Simulation summary

According to r2SCAN, Al28BC21 in R3 has a magnetic moment of 0.00 μB per formula unit. At the PBEsol level, K2RuCl4Br2 in I4/mmm (remark: another spin order may be lower) shows a total spin moment of 2.00 μB/formula unit. According to r2SCAN, Fe4Pd6ZnAg in I4/mmm (remark: another spin order may be lower) has a magnetic moment per formula unit of 14.40 μB. According to HSE06, HfMn2O6 in P-31m (remark: not the ground state) has a total spin moment of 6.00 μB per formula unit. At the r2SCAN+rVV10 level, YCuOSe in R-3m shows a net moment of 0.00 μB/formula unit. At the r2SCAN level, TiTaN3 in Pnma shows a net moment of 0.00 μB per formula unit. According to r2SCAN+rVV10, K3CuO2F2 in Cmcm has a total magnetic moment of 0.00 μB/formula unit. At the HSE06 level, Sc2Ta5VRu8 in I4/mmm (remark: another spin order may be lower) shows a total magnetic moment per formula unit of 2.55 μB. At the r2SCAN level, β-NaN3 shows a total magnetic moment of 0.00 μB per formula unit. At the r2SCAN level, rocksalt CrN (remark: other calculations of this phase find no net moment) shows a magnetic moment per formula unit of 2.93 μB. At the r2SCAN level, Li4Co3NiO8 in R-3m shows a net moment of 1.01 μB/formula unit. At the r2SCAN+rVV10 level, NiMn2Cr2Se6 in P-3m1 (remark: the magnetic order is undecided) shows a total magnetic moment of 14.00 μB/formula unit. According to r2SCAN, NdPaO4 in I41/amd (remark: 4f moments left out) has a net magnetic moment per formula unit of 0.00 μB. At the PBEsol+SOC level, Li2CrOCl5 in Cm (remark: another spin order may be lower) shows a total spin moment per formula unit of 1.00 μB. According to r2SCAN+U, RbVMoCl6 in P3m1 has a total spin moment per formula unit of 0.00 μB. At the PBEsol level, CaCu3Os4O12 in Im-3 (remark: other calculations of this phase find no net moment) shows a net moment per formula unit of 0.96 μB. At the r2SCAN+rVV10 level, YO(OH) in Pnma shows a total spin moment per formula unit of 0.00 μB. At the r2SCAN+D4 level, SbBr2 in P4/nbm shows a magnetic moment of 0.00 μB per formula unit. According to MGGAC, YLuCu4O8 in I-4 (remark: another spin order may be lower) has a total spin moment of 2.00 μB per formula unit. At the r2SCAN level, V2Cu in P21/m shows a magnetic moment per formula unit of 0.00 μB. At the HSE03 level, RuGaF6 in R-3 shows a total spin moment per formula unit of 1.00 μB. According to r2SCAN, La2Pd15Au2 in R-3m has a total spin moment per formula unit of 0.00 μB. At the r2SCAN level, α-LiGaGeO4 shows a total magnetic moment of 0.00 μB per formula unit. At the PBEsol level, ScPd3Au in Cmmm shows a total magnetic moment of 0.00 μB/formula unit. At the r2SCAN level, KLiS in P4/nmm shows a total magnetic moment per formula unit of 0.00 μB. According to r2SCAN+rVV10, Mo4PoTe7 in P-3m1 has a net moment of 0.00 μB per formula unit. According to r2SCAN, MgScTiS4 in Imma has a total magnetic moment per formula unit of 1.00 μB. At the r2SCAN level, Sr11GeV24O72 in Pm shows a total spin moment per formula unit of 0.00 μB. According to r2SCAN+U, MgMoO3(SeO3) in P63 has a magnetic moment per formula unit of 0.00 μB. According to r2SCAN, V3Sn in Pm-3n has a net moment of 0.00 μB/formula unit. According to r2SCAN+U, RaCe2Mn2O7 in I4/mmm has a total magnetic moment per formula unit of 10.00 μB. At the PBE+U level, Ba5Mn2O9 in Imm2 shows a magnetic moment of 0.00 μB/formula unit.